DFT results

With r²SCAN+rVV10, we obtain for HgGaTe₂I (Cm) a volume of the unit cell (10 atoms) of 344.5 Å³. With SevenNet-l3i5 (machine-learned potential), we obtain for CdSiN₂ (P3m1) a volume of the unit cell of 49.35 Å³ and a number of formula units Z of 1.